{"formula": "Zr3V2Ag", "sg": "P4/mmm", "xc": "PBEsol+DMFT", "electronic specific-heat coefficient γ [mJ/(mol K²)]": 36.432}
{"formula": "Sr6As2NS", "sg": "P2_1/c", "xc": "r2SCAN+rVV10", "energy above the hull (EAH) [meV per atom]": 77, "cohesive energy of the solid [eV per atom]": 3.90, "Fermi-level density of states [per eV per atom]": 0.27, "bare electronic specific heat coefficient γ [mJ/(mol K²)]": 6.4, "ρ [g/cc]": 4.12}
{"formula": "IrRu6", "sg": "R-3m", "xc": "PBEsol+DMFT", "electronic specific-heat coefficient γ [mJ/(mol K²)]": 20.461}
{"formula": "ordered Zr0.75Ti0.25Sb", "sg": "P3m1", "xc": "PBEsol+DMFT", "electronic specific-heat coefficient γ [mJ/(mol K²)]": 2.318}
{"formula": "Hf4RhCd", "sg": "P4/mmm", "xc": "PBEsol+DMFT", "electronic specific-heat coefficient γ [mJ/(mol K²)]": 9.936}
{"formula": "YScS", "sg": "Pmmn", "xc": "r²SCAN", "energy above the hull (EAH) [meV per atom]": 106, "cohesive energy of the solid [eV per atom]": 5.10, "Fermi-level density of states [per eV per atom]": 0.62, "bare electronic specific heat coefficient γ [mJ/(mol K²)]": 4.35, "ρ [g/cc]": 3.92}
{"formula": "melt-quenched amorphous (ZnO)0.601(In2O3)0.21(Ga2O3)0.189", "xc": "r2SCAN+rVV10", "remark": "a learned potential made the glass", "vibrational entropy at 300 K [k_B per atom]": 2.66, "vibrational zero-point energy [meV per atom]": 61.8}
{"formula": "Ba2Fe2OS2F2", "sg": "I4/mmm", "xc": "r²SCAN", "50 K vibrational entropy [J/(mol K)]": 26.1, "100 K vibrational entropy [J/(mol K)]": 88.2, "200 K vibrational entropy [J/(mol K)]": 198.9, "298 K vibrational entropy [J/(mol K)]": 278.1, "600 K vibrational entropy [J/(mol K)]": 428.4, "1000 K vibrational entropy [J/(mol K)]": 540.9}
{"formula": "AgCu2O4", "sg": "Imma", "case": "-1.5% biaxial (010) strain at constant perpendicular cell length", "xc": "PBEsol+DMFT", "electronic specific-heat coefficient γ [mJ/(mol K²)]": 11.844}
{"formula": "Ca2Au7Zn12", "sg": "P-3", "xc": "r²SCAN", "energy above the hull (EAH) [meV per atom]": 31, "cohesive energy of the solid [eV per atom]": 2.52, "Fermi-level density of states [per eV per atom]": 0.31, "bare electronic specific heat coefficient γ [mJ/(mol K²)]": 15.3, "ρ [g/cc]": 9.77, "formation energy with SOC [eV per atom]": -0.352}
{"formula": "Mg3VO4", "sg": "P2/c", "xc": "r2SCAN+U, quasi-harmonic to first order, at constant pressure, with the electrons' part, if any", "Cp(300 K) from r2SCAN+U [J/(mol K)]": 152.8}
{"formula": "CaLaBiFeO6", "sg": "Pc", "xc": "r2SCAN+U", "50 K vibrational entropy [J/(mol K)]": 19, "100 K vibrational entropy [J/(mol K)]": 66, "200 K vibrational entropy [J/(mol K)]": 164, "298 K vibrational entropy [J/(mol K)]": 243, "600 K vibrational entropy [J/(mol K)]": 403, "1000 K vibrational entropy [J/(mol K)]": 527}
{"formula": "Fe5Co6Si", "sg": "Immm", "xc": "r²SCAN", "energy above the hull (EAH) [meV per atom]": 13, "cohesive energy of the solid [eV per atom]": 4.97, "Fermi-level density of states [per eV per atom]": 0.29, "bare electronic specific heat coefficient γ [mJ/(mol K²)]": 8.2, "ρ [g/cc]": 8.09}
{"formula": "Cu2CoTe3", "sg": "C2/m", "xc": "r²SCAN", "energy above the hull (EAH) [meV per atom]": 99, "cohesive energy of the solid [eV per atom]": 3.26, "Fermi-level density of states [per eV per atom]": 0.38, "bare electronic specific heat coefficient γ [mJ/(mol K²)]": 5.34, "ρ [g/cc]": 7.15, "formation energy with SOC [eV per atom]": -0.032}
{"formula": "CaLa14Y", "sg": "P4/mmm", "xc": "r²SCAN", "energy above the hull (EAH) [meV per atom]": 25, "cohesive energy of the solid [eV per atom]": 3.80, "Fermi-level density of states [per eV per atom]": 1.42, "bare electronic specific heat coefficient γ [mJ/(mol K²)]": 53.6, "ρ [g/cc]": 5.71}
{"formula": "V2WSi2", "sg": "P4/mbm", "xc": "PBEsol+DMFT", "electronic specific-heat coefficient γ [mJ/(mol K²)]": 10.360}